Computed values

crystal  symmetry  theory  result
RbNa3Cu2As2  Pm  r2SCAN shifted to the HSE06 gap  refractive index at 589 nm for light polarized at 24° to a 2.81; principal index of refraction at λ = 589 nm with vibration direction 39° from c 3.34; refractive index n_b at 589 nm 4.09
C₁₄H₁₂CdO₈S  P2/c, monoclinic  r2SCAN+rVV10 shifted to the HSE06 gap  refractive index n_b at 589 nm 1.76; principal index of refraction at λ = 589 nm with vibration direction 45° from c 1.81; refractive index at 589 nm for light polarized at 18° to a 1.90